SnNi₂Y₂ [Immm, orthorhombic] by r²SCAN => plasma frequency 3.6 eV, square root of the mean-square Fermi velocity 0.40 ×10⁶ m/s, Fermi-level density of states g(E_F) summed over spin 0.64 per eV per atom, λ_ep 0.41, λ_tr 0.43, energy below which phonons contribute 50% of the transport coupling constant λ_tr 13 meV
PaGeO₄Br [C2/m, monoclinic] by r2SCAN shifted to the HSE06 gap => direct absorption edge (α = 1 μm⁻¹) 3.30 eV, calculated offset of the absorption onset above the band gap 0.26 eV, direct absorption edge (α = 10 μm⁻¹) 3.61 eV, absorption coefficient at 589 nm from direct transitions 0.00 per μm, theoretical maximum power conversion efficiency of a 0.5 μm thick solar cell from direct absorption 2.9 %
SrFeF6 [R-3m] by r2SCAN+U => Fermi-level density of states 0.32 per eV per atom
Sn₂Ag₃Sr₂ [C2/m, monoclinic] by r²SCAN => stiffness coefficient c44 29.6 GPa, stiffness coefficient c55 19.4 GPa, stiffness coefficient c66 25.7 GPa, stiffness coefficient c15 0.2 GPa, stiffness coefficient c25 -3.8 GPa, stiffness coefficient c35 -3.3 GPa
U₂AgNa₂Se₆ [C2/m, monoclinic] by r2SCAN+rVV10 shifted to the HSE06 gap => calculated offset of the absorption onset above the band gap 0.00 eV, absorption coefficient at 589 nm from direct transitions 8.1 per μm, theoretical maximum power conversion efficiency of a 0.5 μm thick solar cell from direct absorption 14.6 %
MgBa₂SbAs [Cmc2₁, orthorhombic], electrons in the conduction band by HSE06 + SOC => Seebeck coefficient at 300 K and a carrier concentration of 1e+18 cm⁻³ -392 μV K⁻¹, Seebeck coefficient at 300 K and a carrier concentration of 1e+19 cm⁻³ -202 μV K⁻¹, Seebeck coefficient at 300 K and a carrier concentration of 1e+20 cm⁻³ -63 μV K⁻¹, Seebeck coefficient at 300 K and a carrier concentration of 1e+21 cm⁻³ -31 μV K⁻¹
Au₄Ag₉La₁₁ [Cmmm, orthorhombic] by r²SCAN => average Bader volume of La 24.1 Å3, average Bader volume of Ag 29.5 Å3, average Bader volume of Au 28.2 Å3
Ga₄Ag₂PdBa [R-3m, rhombohedral] by r²SCAN => number of electrons in occupied 4s states per Ga atom 1.3, occupied Ga 4s band center relative to the Fermi level -6.22 eV, number of electrons in occupied 4p states per Ga atom 2.3, occupied Ga 4p band center relative to the Fermi level -3.21 eV
Ag₂BaGeAs [I4mm, tetragonal] by r²SCAN => bare intraband plasma frequency ħω_p 4.03 eV, lowest unscreened intraband plasma energy over electric-field directions 3.82 eV, energy of the lowest-lying plasmon 11.87 eV, α_s (opaque sample) 55 %, light transmittance τ_v of a 10 nm layer 38 %, width of the photon-energy range with hyperbolic dispersion 0.01 eV
skutterudite Ir₂Sn₃Se₃, at 300 K by r²SCAN => size of cubic forces relative to harmonic forces in per cent for classical thermal motion 14, four-phonon scattering as a percentage of all scattering of heat-carrying phonons 2, off-diagonal contribution to lattice thermal conductivity in percent 2
AuNi₂Pd₉ [P4/mmm, tetragonal], at 12 GPa by PBEsol+DMFT => largest paramagnetic-state d-shell local moment at long times 0.784 μB, max. instantaneous d moment 1.051 μB
ZnAu₆Mn [C2/m, monoclinic] by r²SCAN => calculated density 16.1 g/cm3